Er3Ru2Ge3 (Cmcm) | DFT (r2SCAN) | DOS(EF): 0.36 per eV per atom
MgCo2O3 (#12) | r²SCAN+U | ΔEf: -1.76 eV per atom